Computed values

When Zn2Hg2SeTe3 (space group Cm, monoclinic) is calculated with PET-OMat-S (machine-learned potential), the volume of the unit cell is 506.9 Å³ and the number of atoms in the cell is 16.
We ran r2SCAN-L on PdCu2Ga (space group P4/mmm, tetragonal) and found that its volume of the unit cell is 53.24 Å³ and its number of atoms in the cell is 4.